Formula & Space group & Method & Maximum ρλ over the transport axes [×10⁻¹⁶ Ω m²] \\
\hline
tetragonal intermetallic Ba$_{2}$AuGa$_{7}$ & P4mm & r²SCAN & 45.2 \\